According to r2SCAN+U shifted to the HSE06 gap, Zr2MoO6 [P-1] has a zero-frequency electronic refractive index of 2.39, a high-frequency relative permittivity of 5.72, a refractive index at 589 nm of 2.58, a Δn(λ → ∞) of 0.301, a birefringence (λ = 589 nm) of 0.566 and a direct absorption edge (α = 1 μm⁻¹) of 1.80 eV.
At the r2SCAN shifted to the HSE06 gap level, Na2Ga2SiS6 [Fdd2] shows a zero-frequency electronic refractive index of 2.09, a high-frequency relative permittivity of 4.37, a refractive index at 589 nm of 2.16, a Δn(λ → ∞) of 0.023, a birefringence (λ = 589 nm) of 0.028 and an Abbe number of 21.
At the r2SCAN shifted to the HSE06 gap + SOC level, LiBi3O4Br2 [Amm2] shows a zero-frequency electronic refractive index of 2.30, a high-frequency relative permittivity of 5.29, a refractive index at 589 nm of 2.42, a Δn(λ → ∞) of 0.154, a birefringence (λ = 589 nm) of 0.184 and an Abbe number of 15.
According to r2SCAN+rVV10 shifted to the HSE06 gap, alpha-Ti(HAsO4)2·H2O has a zero-frequency electronic refractive index of 1.80, a high-frequency relative permittivity of 3.24, a refractive index at 589 nm of 1.84, a Δn(λ → ∞) of 0.061, a birefringence (λ = 589 nm) of 0.068 and an Abbe number of 32.
According to r2SCAN shifted to the HSE06 gap, Ba3Al10GeO20 [C2/m] has a zero-frequency electronic refractive index of 1.70, a high-frequency relative permittivity of 2.89, a refractive index at 589 nm of 1.72, a Δn(λ → ∞) of 0.020, a birefringence (λ = 589 nm) of 0.021 and an Abbe number of 65.
At the r2SCAN shifted to the HSE06 gap level, Ag2GeS3 [P2_1/c] shows a zero-frequency electronic refractive index of 2.49, a high-frequency relative permittivity of 6.19, a refractive index at 589 nm of 2.70, a Δn(λ → ∞) of 0.063, a birefringence (λ = 589 nm) of 0.096 and a direct absorption edge (α = 1 μm⁻¹) of 2.29 eV.
According to r2SCAN+rVV10 shifted to the HSE06 gap, Rb2PtBr2Cl4 [I4/mmm] has a zero-frequency electronic refractive index of 1.98, a high-frequency relative permittivity of 3.92, a refractive index at 589 nm of 2.08, a Δn(λ → ∞) of 0.126, a birefringence (λ = 589 nm) of 0.180 and a direct absorption edge (α = 1 μm⁻¹) of 3.25 eV.
At the r2SCAN+rVV10 shifted to the HSE06 gap level, Cs3Sc3SnS8 [R-3m] shows a zero-frequency electronic refractive index of 2.32, a high-frequency relative permittivity of 5.38, a refractive index at 589 nm of 2.44, a Δn(λ → ∞) of 0.173, a birefringence (λ = 589 nm) of 0.194 and a direct absorption edge (α = 1 μm⁻¹) of 1.50 eV.
At the r2SCAN+rVV10 shifted to the HSE06 gap level, Rb4IBr3 [I4/mmm] shows a zero-frequency electronic refractive index of 1.63, a high-frequency relative permittivity of 2.65, a refractive index at 589 nm of 1.65, a Δn(λ → ∞) of 0.000, a birefringence (λ = 589 nm) of 0.000 and an Abbe number of 34.
At the r2SCAN+rVV10 shifted to the HSE06 gap level, C8H20AuClN4O2 [C2/c] shows a zero-frequency electronic refractive index of 1.70, a high-frequency relative permittivity of 2.90, a refractive index at 589 nm of 1.73, a Δn(λ → ∞) of 0.109, a birefringence (λ = 589 nm) of 0.120 and an Abbe number of 36.
At the r2SCAN shifted to the HSE06 gap level, LaNdCu2O4 [P-3m1] shows a zero-frequency electronic refractive index of 2.04, a high-frequency relative permittivity of 4.18, a refractive index at 589 nm of 2.13, a Δn(λ → ∞) of 0.126, a birefringence (λ = 589 nm) of 0.160 and an Abbe number of 16.
According to r2SCAN shifted to the HSE06 gap, BaSrAmSbO6 [P-1] has a zero-frequency electronic refractive index of 1.95, a high-frequency relative permittivity of 3.81, a refractive index at 589 nm of 2.02, a Δn(λ → ∞) of 0.020, a birefringence (λ = 589 nm) of 0.029 and an Abbe number of 14.